{"compound": "Sr₂LaPd", "space_group": "Cmcm", "method": "DFT-r2SCAN", "average QTAIM charge of Sr [e]": 1.07, "average QTAIM charge of La [e]": 0.02, "average QTAIM charge of Pd [e]": -2.17}